DFT results

| Compound | Method | Result |
|---|---|---|
| ZrSSe on HfS2 | r2SCAN+rVV10 with HSE06 band edges | conduction band offset of ZrSSe with respect to HfS₂ -0.077 eV |
| PtSe₂/MoSSe vdW heterojunction | r2SCAN+rVV10 with HSE06 band edges | conduction band offset of PtSe₂ with respect to MoSSe -0.406 eV |
| SrFI/GeH vdW heterojunction | r2SCAN+rVV10 with HSE06 band edges | conduction band offset of SrFI with respect to GeH 1.40 eV |
| InOBr/PtSeS vdW heterojunction | r2SCAN+rVV10 with HSE06 band edges | conduction band offset of InOBr with respect to PtSeS 0.334 eV |
| WSe₂/WS₂ vdW heterojunction | r2SCAN+rVV10 with HSE06 band edges | conduction band offset of WSe₂ with respect to WS₂ 0.278 eV |
| HfSe₂/MoSSe vdW heterojunction | r2SCAN+rVV10 with HSE06 band edges | conduction band offset of HfSe₂ with respect to MoSSe -1.07 eV |